Crystal & Space group & Functional & Result \\
\hline
Ti₂Ru₃AgAl₂ & P4/mmm & PET-OMAD-S (machine-learned potential) & unit cell volume 113.7 Å³; number of formula units Z 1; volume per atom 14.22 Å³ \\
Si3As4 & Fd-3m & MS1 & unit cell volume 1103 Å³; number of formula units Z 8; volume per atom 19.69 Å³ \\
Zn₅O₄ & P-4m2 & r²SCAN & unit cell volume (9 atoms) 118.0 Å³ \\
LiVPtCd & F-43m & PET-OMat-S+D3(BJ) (machine-learned potential) & unit cell volume 232.5 Å³; number of formula units Z 4 \\
BaIn₂Se₄ & Fddd & r2SCAN+rVV10 & unit cell volume 6996 Å³; number of atoms in the cell 224; volume per atom 31.23 Å³ \\
Mo₃CB₂ & Amm2 & r²SCAN & unit cell volume 263.7 Å³; number of formula units Z 4 \\
Hf₂WRuN₄ & Pmmm & SCAN & unit cell volume 85.30 Å³; number of formula units Z 1 \\
tetragonal YC2 & I4/mmm & r2SCAN+rVV10 & unit cell volume (Z = 2) 82.80 Å³ \\
Cs5CuBi2 & R-3m & PBEsol & unit cell volume (hexagonal axes, Z = 3) 1067 Å³ \\
Pt₃Ni₇ & C2/m & r²SCAN & unit cell volume (20 atoms) 243.1 Å³; volume per atom 12.16 Å³ \\
zincblende zinc sulphide & - & PBEsol & unit cell volume 154.0 Å³; number of atoms in the cell 8; volume per atom 19.25 Å³ \\
TaPd₂ & Immm & r²SCAN & unit cell volume 93.28 Å³; number of formula units Z 2 \\